{"compound": "chalcopyrite lithium gallium telluride", "system": "free holes", "method": "r²SCAN with spin–orbit coupling", "Seebeck coefficient at 300 K (doping 1e+18 per cm³) [μV/K]": 405, "Seebeck coefficient at 300 K (doping 1e+19 per cm³) [μV/K]": 223, "Seebeck coefficient at 300 K (doping 1e+20 per cm³) [μV/K]": 110, "Seebeck coefficient at 300 K (doping 1e+21 per cm³) [μV/K]": 41}
{"compound": "ZrRu2Si2", "space_group": "I4/mmm", "system": "(100) surface, 4.1 Å film", "method": "r²SCAN", "surface energy [J/m²]": 2.43}
{"compound": "tetragonal Ta3B2", "space_group": "P4/mbm", "method": "r²SCAN", "highest mode slope [cm-1/GPa]": 4.0, "highest mode Gruneisen parameter": 1.77, "least Gruneisen parameter of modes from 50 cm-1": 1.1, "bulk modulus [GPa]": 271}
{"compound": "rhombohedral In3PO7", "space_group": "R3m", "method": "GGA-PBEsol", "lowest optical phonon at the zone centre (negative if imaginary) [cm⁻¹]": 15.50, "mean electronic relative permittivity": 3.699, "long-wavelength refractive index (mean over directions)": 1.923, "birefringence (extraordinary less ordinary index)": 0.038}